First-principles data

β-KSiH3 in Pnma, temperature: 300 | Boltzmann equation in the hybrid HSE06 | average fractional linewidth Γ/ω at T = 300 K from the HSE06 phonon BTE: 12.47 %